[PET-MAD-S 1.6 (machine-learned potential)] orthorhombic Co4ZrTaSi4 in Cmmm: unit cell volume = 258.6 Å³, number of atoms in the cell = 20, volume per atom = 12.93 Å³